According to HSE, the (0 0 1) surface plane of BaPd$_2$S$_4$ (P2$_1$/m, monoclinic) (half a layer of Ba$_2$S$_2$ termination above S, from the bulk band edges) has a surface ionization potential of 3.85 eV.
According to r2SCAN+rVV10, the (0 0 1) surface plane of BiO$_3$Sc (P2$_1$/c, monoclinic) (7.5 Å thick) has a surface ionization potential of 6.00 eV.
At the HSE level, the (010) surface of BaBi6O4(PO4)4 (P-1) (ending in half a plane of O over half a plane of O, P, half a plane of O and O, from the bulk band edges) shows a surface ionization potential of 9.47 eV.
According to r2SCAN+rVV10, the (010) surface of beta-TeO2 (Pbca) (ending in O over Te, O and O, from the bulk band edges) has a surface ionization potential of 6.97 eV.
At the r²SCAN level, the (0 1 0) surface plane of Cu$_2$O$_7$PV (Cm, monoclinic) (Cu termination above 2 O, from the bulk band edges) shows a surface ionization potential of 7.64 eV.
At the r2SCAN+rVV10 level, the (0 0 1) surface plane of AsGeSe (Pnna, orthorhombic) (2 Se termination above 2 As, from the bulk band edges) shows a surface ionization potential of 5.83 eV.
According to r2SCAN+rVV10, the (1 3 0) surface plane of BaMgPSbSr (Cmc2$_1$, orthorhombic) (Sr termination above Mg, from the bulk band edges) has a surface ionization potential of 3.06 eV.
According to r2SCAN+U, the (100) surface of Sr2FeNbO6 (Fm-3m) (ending in FeNbO4 over Sr2O2, from the bulk band edges) has a surface ionization potential of 6.23 eV.
At the r²SCAN level, the (3 1 0) surface plane of Ge$_2$O$_6$Ti (Pnnm, orthorhombic) shows a surface ionization potential of 8.07 eV.
According to r2SCAN+rVV10, the (5 1 2) surface plane of Ba$_3$Ca$_2$SrTe$_6$ (C2/m, monoclinic) (BaSrTe2 (out of Ba3Ca2SrTe6) termination above Ba2SrCaTe4 (out of Ba3Ca2SrTe6) and Ba3Ca2SrTe6, from the bulk band edges) has a surface ionization potential of 4.46 eV.
At the r2SCAN+rVV10 level, the (11$\bar{2}$0) surface plane of AsSr (P$\bar{6}$2m, hexagonal) (2 Sr termination above Sr and 6 As, from the bulk band edges) shows a surface ionization potential of 2.12 eV.
According to HSE, the (0 0 1) surface plane of Ba$_3$I$_2$Se$_4$ (C2/c, monoclinic) (half a layer of Se termination above I, from the bulk band edges) has a surface ionization potential of 6.08 eV.